Compound; Space group; Functional; Result
Ga5Ni2La; No. 71; r2SCAN+rVV10; "unit cell volume 265.6 Å³; number of atoms in the cell 16"
hafnium indium carbide MAX phase; -; r2SCAN+rVV10; "unit cell volume 139.3 Å³; number of formula units Z 2; volume per atom 17.41 Å³"
Zn3Mg2S4Se; No. 119; DFT (PBEsol); "unit cell volume 422.0 Å³; number of formula units Z 2"
AuScBa; No. 129; DFT (r2SCAN); unit cell volume (Z = 2) 181.3 Å³
CmCoH4; No. 63; DFT (r2SCAN); unit cell volume (24 atoms) 208.3 Å³
Fe2MnGa; P4/mmm; DFT (r2SCAN); unit cell volume (4 atoms) 50.44 Å³
CdTe3; No. 15; r2SCAN+rVV10; "unit cell volume 549.3 Å³; number of formula units Z 4"
ZrCs2Se3; No. 63; DFT (PBE); "unit cell volume 931.4 Å³; number of formula units Z 4"
Fe3Se2S4; No. 14; DFT (r2SCAN); "unit cell volume 260.6 Å³; number of atoms in the cell 18; volume per atom 14.48 Å³"
Pt3Se4Te2; No. 156; DFT-LDA; unit cell volume (Z = 1) 184.6 Å³
W2AlLiSi3N8; No. 51; DFT (r2SCAN); "unit cell volume 629.4 Å³; number of formula units Z 4"
HfNbNiSi2; C2/m; r2SCAN+rVV10; "unit cell volume 294.1 Å³; number of formula units Z 4"
monoclinic CoSb2; P21/c; PET-OMat-S (machine-learned potential); unit cell volume (Z = 4) 245.0 Å³
ordered In0.75Ga0.25P; No. 6; DFT (PBEsol); unit cell volume (8 atoms) 191.9 Å³
BaSe2; C2/c; DFT (PBEsol); "unit cell volume 380.9 Å³; number of atoms in the cell 12; volume per atom 31.75 Å³"
TiNb2Si6; C222; DFT (PBEsol); "unit cell volume (18 atoms) 255.5 Å³; volume per atom 14.20 Å³"